Calculated properties

formula  space group  theory  remark  result
HfSnS2Te2  P3m1  PBE+D3(BJ)  -  cell volume V 158.0 Å³; number of atoms in the cell 6; volume per atom 26.33 Å³
W3Fe intermetallic  Fm-3m  r2SCAN  not the ground state  volume of the conventional unit cell (16 atoms) 239.5 Å³
ScP (scandium phosphide)  P-6m2  r2SCAN  -  cell volume (2 atoms) 39.27 Å³
ZrTi3Ag4In4 intermetallic  P-43m  r2SCAN  -  unit cell volume (12 atoms) 255.4 Å³
copper zirconium chloride Cu2ZrCl6  R-3  PET-OMat-S+D3(BJ) (machine-learned potential)  -  cell volume V (hexagonal axes, Z = 3) 605.6 Å³; volume per atom 22.43 Å³
In2PN  P-4m2  PET-MAD-S 1.6 (machine-learned potential)  -  unit-cell volume (Z = 1) 80.65 Å³
InS  Pnnm  PBE  -  unit cell volume (Z = 4) 208.5 Å³; volume per atom 26.06 Å³
Cu2MnAl-type Ti2FeAl  -  PBE  -  unit-cell volume 237.8 Å³; number of formula units Z 4
CsAuCl4 (cesium tetrachloroaurate)  C2/c  r²SCAN+rVV10  -  unit-cell volume (Z = 4) 722.2 Å³; volume per atom 30.09 Å³
SiSn  R3m  PBEsol  -  volume of the conventional unit cell (hexagonal axes) 804.6 Å³; number of formula units Z 15
calcium lead tin oxide CaPb2Sn3O9  P4mm  PBEsol  -  cell volume 203.9 Å³; number of formula units Z 1; volume per atom 13.59 Å³
CsO (cesium peroxide)  Immm  RPBE  -  unit cell volume 239.3 Å³; number of atoms in the cell 8